Simulation summary

## NaLiTa2O6 (sodium lithium tantalum oxide) in R3
MACE-MPA-0 (machine-learned potential) results
bulk elastic modulus: 103 GPa

## Ni3O2 in R-3m
PET-OMAD-S (machine-learned potential) results
bulk elastic modulus: 112 GPa

## epsilon-ZrH2 in I4/mmm
GGA-PBEsol results
bulk elastic modulus: 141 GPa
lab value: bulk modulus = 125 GPa

## ScSbSeTe2 in Cm
PET-OMat-S (machine-learned potential) results
bulk elastic modulus: 21 GPa

## ZrMoN (zirconium molybdenum nitride) in P3m1
r²SCAN results
bulk elastic modulus: 221 GPa

## TaFeB (tantalum iron boride) in P-62m, non-spin-polarized
r²SCAN results
bulk elastic modulus: 309 GPa

## nickel(II) orthosilicate olivine
r²SCAN+U results
bulk elastic modulus: 162 GPa
lab value: bulk modulus = 165.3 GPa (olivine, single crystal, 298 K, adiabatic, Hill average of single-crystal constants, Brillouin scattering)

## Ho2CF2 in P-3m1
r²SCAN results
bulk elastic modulus: 133 GPa